Li3LuSc2Te6 [#162] was studied in r2SCAN meta-GGA, where its energy of formation equals -1.42 eV per atom. Within r2SCAN meta-GGA, PbEuF7 [#4] is found to have a theoretical least direct gap of 0.87 eV and a theoretical band gap with spin-orbit coupling of 0.75 eV. Cu incorporated on the Co sublattice (Cu_Co) in ZrCoZn4 [#51] (12.5% Cu doping) was studied in GGA-PBEsol, where its density of states within about 0.4 eV of the Fermi level equals 0.507 states/eV per atom. V(110) on Al2O3(100) (β-gallia structure) was studied in r2SCAN+rVV10 (remark: this method failed a lab check: a work of adhesion's change between two substrates), where its work of separation equals 1.05 J/m², its work of adhesion (at most twice the metal's surface energy) equals 1.05 J/m² and its contact angle equals 130 degrees.